Within r²SCAN, Nb2C3 (space group I-43d) is found to have a magnetic moment of 0.0 μB per atom.
NbFeSb (niobium iron antimonide) (space group F-43m) was studied in PBE, where its density equals 8.50 g/cm³ and its cohesive energy equals 5.21 eV/atom.